| Compound | Space group | Method | Calculated E_g (direct) [eV] | Calculated band gap including spin-orbit coupling [eV] |
|---|---|---|---|---|
| C10H10B2N4 | P21/m | HSE06 | 5.23 | 5.19 |
| V2HfPbO8 | P-3m1 | r2SCAN | 3.55 | 3.43 |